DFT results

beta-GaN; DFT (r2SCAN); unit cell volume (Z = 4): 91.12 Å³
AcMg2Cu (Cmcm); DFT (r2SCAN); unit cell volume: 401.6 Å³; number of atoms in the cell: 16
Li2PbGeS3Se (Cc); PET-OMat-S (machine-learned potential); unit cell volume (Z = 4): 715.3 Å³
FO3SSb (No. 11); hybrid DFT (HSE06); unit cell volume (Z = 2): 215.8 Å³; volume per atom: 17.98 Å³